Simulation summary

[r²SCAN] SrLaLiSSe₂ (Cmcm): lowest optical phonon at the zone centre (negative if imaginary) = 51.00 cm⁻¹
[HSE06] WNi₂ (Immm): lowest optical phonon at the zone centre (negative if imaginary) = 142.8 cm⁻¹
[r²SCAN] tetragonal SrTiO3 (I4/mcm), +3.6% shear strain between [110] and [001] (remark: doubtful: two programs disagree under PBEsol): lowest optical phonon at the zone centre (negative if imaginary) = -111.3 cm⁻¹
[PBEsol] Ca₂CdSeO₆ (R3̄): lowest optical phonon at the zone centre (negative if imaginary) = 122.4 cm⁻¹, mean electronic relative permittivity = 4.632, long-wavelength refractive index (mean over directions) = 2.152, birefringence (extraordinary less ordinary index) = -0.024
[PET-MAD-S 1.6 (machine-learned potential)] Au3CuAg2 (C2/m), +1.5% uniaxial strain along [010]: lowest optical phonon at the zone centre (negative if imaginary) = 61.72 cm⁻¹
[r²SCAN] In5N4Sb (I-4): lowest optical phonon at the zone centre (negative if imaginary) = 74.50 cm⁻¹
[r²SCAN] SiGe3 (Cmcm): lowest optical phonon at the zone centre (negative if imaginary) = 66.71 cm⁻¹, mean lattice thermal conductivity at 300 K = 54.90 W/(m K), mean lattice thermal conductivity at 300 K with a single isotope of each element = 64.42 W/(m K)
[PBEsol] NaBaAgSnSe₄ (I4̄): lowest optical phonon at the zone centre (negative if imaginary) = 31.43 cm⁻¹